rhombohedral CdPb4STe4 [R3m, #160] by mTASK => hole mass (harmonic mean over directions) 0.269 m_e